Simulation summary

crystal & space group & case & functional & r2SCAN+G0W0 band gap [eV] & spin-conserving Eg^dir (G0W0/r²SCAN) [eV] & spin splitting of the conduction band edge (r2SCAN+G0W0) [eV] & spin splitting ΔE_VBM (G₀W₀/r²SCAN) [eV] \\
\hline
Sr2Cu3O5 & Cmmm & start: r²SCAN & G₀W₀@r²SCAN & 1.35 & 1.89 & 0.00 & 0.00 \\